CaCuBi intermetallic (P63mc, #186) by DFT (PBE) -> cell volume V 146.6 Å³, number of atoms in the cell 6
CoAs (cobalt arsenide) (P63/mmc, #194) by DFT (PBEsol) -> cell volume 52.90 Å³, number of formula units Z 2
Pd3Te4 (palladium telluride) (C2/m, #12) by r2SCAN+rVV10 -> unit cell volume (14 atoms) 325.1 Å³
HgZr4(PO4)6 (R-3, #148) by r2SCAN meta-GGA -> cell volume (hexagonal axes, 105 atoms) 1541 Å³
LiAgAl2S4 (lithium silver aluminum sulfide) (I-4, #82) by optB88-vdW -> unit cell volume 330.6 Å³, number of atoms in the cell 16, volume per atom 20.66 Å³
BaSr2SnO (barium strontium tin oxide) (P4/mmm, #123) by PET-OMAD-S (machine-learned potential) -> volume of the unit cell (Z = 1) 141.4 Å³
Sc6In5Ga intermetallic (Cmmm, #65) by r2SCAN meta-GGA -> unit-cell volume 520.6 Å³, number of atoms in the cell 24
W4SSe7 (P3m1, #156) by GFN1-xTB (tight binding) -> cell volume 223.0 Å³, number of formula units Z 1
BaSr3Ir4 (Pm) by BEEF-vdW -> unit cell volume 235.4 Å³, number of atoms in the cell 8
Ag2CO3 (C2/m) by vdW-DF-cx -> cell volume 298.8 Å³, number of atoms in the cell 24
RbBr2 (rubidium bromide) (I4/mmm, #139) by PET-OMAD-S (machine-learned potential) -> unit cell volume (Z = 4) 462.8 Å³
Pd3Ga intermetallic (Pm-3m, #221) by DFT (PBEsol) -> conventional cell volume (4 atoms) 57.46 Å³
HgZnSi2As4 (I-42m) by r2SCAN meta-GGA -> unit cell volume (16 atoms) 363.8 Å³
xanthiosite (nickel arsenate) by r2SCAN+U -> unit-cell volume 563.7 Å³, number of formula units Z 4
B2 YZn (Pm-3m) by DFT (PBE) -> cell volume (2 atoms) 45.61 Å³
GdCuO2 (gadolinium copper oxide) (P63/mmc, #194) by MACE-MPA-0 (machine-learned potential) -> cell volume V 131.0 Å³, number of atoms in the cell 8
Ru3Ni intermetallic (P-6m2, #187) by PET-OMAD-S (machine-learned potential) -> conventional cell volume 50.87 Å³, number of atoms in the cell 4
antifluorite magnesium germanide (Fm-3m, #225) by r2SCAN meta-GGA -> unit cell volume (12 atoms) 256.8 Å³
hcp iron (P63/mmc, #194) by r2SCAN+rVV10 -> unit cell volume 19.64 Å³, number of atoms in the cell 2
monoclinic barium carbonate by r2SCAN meta-GGA -> conventional cell volume (Z = 2) 156.9 Å³
ThVO4 (thorium vanadium oxide) (I41/amd, #141) by r2SCAN meta-GGA -> volume of the conventional unit cell 350.6 Å³, number of atoms in the cell 24
VMo2N3 (P63/mmc) by r2SCAN meta-GGA -> unit cell volume 116.3 Å³, number of atoms in the cell 12
Co3Mn intermetallic (Pm-3m, #221) by DFT (PBEsol) (remark: doubtful) -> volume of the unit cell (4 atoms) 40.17 Å³
TaRe intermetallic (P4/nmm, #129) by PET-OMAD-S (machine-learned potential) -> unit cell volume 63.97 Å³, number of formula units Z 2